Calculated properties

RuCoNi2Si8 (P4/mmm) | DFT (r2SCAN) | theoretical band gap 0.0 eV
Mg4Zn3 (P6_3/m) | DFT (r2SCAN) | Zn 3d contribution to N(E_F) in states per eV per Zn atom 0.004
Nb3Mn8Ga (P3m1) | DFT (r2SCAN) | free-carrier plasma frequency 1.43 eV | v_F,rms 1.21 ×10⁵ m/s | ρ·λ 32.7 ×10⁻¹⁶ Ω m² | minimum plasma frequency 1.04 eV | largest principal value of ω_p 1.98 eV | figure of merit ρλ along the optimal transport axis 18.5 ×10⁻¹⁶ Ω m²
Ca2ZnF6 (P2_1/c) | DFT (r2SCAN) | B/G ratio 1.59 | longitudinal wave speed c_L 4.48 km/s | speed of sound (transverse waves) 2.62 km/s | v_m 2.91 km/s | Debye temperature θ_D 361 K | minimum lattice thermal conductivity κ_min 0.94 W/m-K